Computed values

formula	space group	theory	remark	result
Sr2ZnGe2OS6	P-421m	r2SCAN	signs depend on the cell's orientation	piezoelectric constant d14 -7.6 pC/N; piezoelectric constant d36 -4.2 pC/N
ZnSe (zinc(II) selenide)	P6₃mc, #186	r2SCAN	signs depend on the cell's orientation	piezoelectric constant d15 -0.5 pC/N; piezoelectric constant d31 -0.2 pC/N; piezoelectric constant d33 0.2 pC/N
Sr2ScGaSe5	Cmc21	r²SCAN+rVV10 and r²SCAN	signs depend on the cell's orientation	piezoelectric constant d15 3.4 pC/N; piezoelectric constant d24 -1.2 pC/N; piezoelectric constant d31 0.6 pC/N; piezoelectric constant d32 5.8 pC/N; piezoelectric constant d33 -3.3 pC/N
indium gallium nitride InGa₂N₃	Cmc2₁, #36	r2SCAN	signs depend on the cell's orientation	piezoelectric constant d15 4.6 pC/N; piezoelectric constant d24 3.9 pC/N; piezoelectric constant d31 2.3 pC/N; piezoelectric constant d32 2.2 pC/N; piezoelectric constant d33 -4.7 pC/N